orthorhombic La₃RuIn (Pnma) / DFT-r2SCAN / unit cell volume: 646.2 Å³ / number of atoms in the cell: 20 / volume per atom: 32.31 Å³
Hg4Te3Se (P-43m) / Stillinger-Weber (force field) / unit cell volume (8 atoms): 258.0 Å³ / volume per atom: 32.25 Å³
orthorhombic CoNbTe₂ (Cmce) / DFT-r2SCAN / unit cell volume: 763.8 Å³ / number of formula units Z: 8 / volume per atom: 23.87 Å³
rock-salt HgO (Fm3̄m) / r2SCAN+rVV10 / unit cell volume (8 atoms): 113.0 Å³
tetragonal SiGe (I4̄m2) / GFN1-xTB (tight binding) / unit cell volume: 462.4 Å³ / number of formula units Z: 10
BaLaAlTiO6 (Pmmm) / DFT-r2SCAN / unit cell volume: 118.4 Å³ / number of formula units Z: 1 / volume per atom: 11.84 Å³
HgZrNSb (P3m1) / DFT-PBE / unit cell volume (4 atoms): 107.7 Å³
tetragonal NdCuSi (I4₁md) / DFT-PBEsol / unit cell volume: 235.4 Å³ / number of atoms in the cell: 12